## HgPSb [P3m1, no. 156]
r2SCAN+D4 results
unit-cell volume (Z = 1): 88.59 Å³

## BGaP<sub>2</sub> [R3m, no. 160]
DFT-PBEsol results
conventional cell volume (hexagonal axes): 187.5 Å³
number of atoms in the cell: 12

## Ir<sub>7</sub>Zr [Fm-3m, no. 225]
DFT-r2SCAN results
cell volume V: 473.9 Å³
number of atoms in the cell: 32
volume per atom: 14.81 Å³

## Ca<sub>2</sub>Cl<sub>2</sub>Te [P-3m1, no. 164]
DFT-r2SCAN results
cell volume: 141.2 Å³
number of formula units Z: 1

## Al<sub>4</sub>AsN<sub>2</sub>P [Cm, no. 8]
DFT-r2SCAN results
unit cell volume (16 atoms): 246.8 Å³
volume per atom: 15.42 Å³

## HgSe<sub>2</sub>Zn [Cm, no. 8]
DFT (LDA) results
volume of the conventional unit cell (16 atoms): 396.9 Å³

## Sc3AsTe3 [I4132]
r2SCAN+rVV10 results
unit cell volume: 1485 Å³
number of formula units Z: 8

## Ba2CaSeO6 [Fm-3m]
r2SCAN+D4 results
conventional cell volume (40 atoms): 547.8 Å³

## BiClHg<sub>3</sub>I<sub>2</sub> [Pm, no. 6]
AM05 results
unit cell volume: 241.3 Å³
number of atoms in the cell: 7
volume per atom: 34.48 Å³

## Ga3AlAs2PSb [Pm]
PET-OMAD-S (machine-learned potential) results
cell volume (16 atoms): 374.6 Å³
volume per atom: 23.42 Å³

## RbSr2Ta3O10 [P4/mmm]
DFT-HSE06 results
volume of the unit cell: 236.8 Å³
number of atoms in the cell: 16

## AlInSb<sub>2</sub> [P3m1, no. 156]
r2SCAN+rVV10 results
unit cell volume (4 atoms): 127.7 Å³